Simulation summary

[vdW-DF2] TcPd2PtO6 in Cmmm: cell volume (20 atoms) = 251.3 Å³
[DFT-PBEsol] L12 Al₃Sc: cell volume = 67.60 Å³, number of atoms in the cell = 4, volume per atom = 16.90 Å³
[DFT-PBEsol] cubic CoFeGaTi in F4̄3m: cell volume = 188.1 Å³, number of formula units Z = 4
[DFT (r2SCAN)] tetragonal MoPt₄ in I4/m: cell volume (Z = 2) = 151.9 Å³
[DFT (r2SCAN)] tetragonal CuFe₂Ni₉ in P4/mmm: cell volume = 129.5 Å³, number of atoms in the cell = 12, volume per atom = 10.79 Å³
[PET-OMat-S (machine-learned potential)] monoclinic Mo₂O₈TiW in Cm: cell volume = 331.9 Å³, number of formula units Z = 2
[DFT (r2SCAN)] Cu2MgTiO4 in Pmn21: cell volume (Z = 2) = 189.9 Å³, volume per atom = 11.87 Å³
[DFT-PBE] tetragonal CdPtTi₄ in P4/mmm: cell volume = 104.1 Å³, number of formula units Z = 1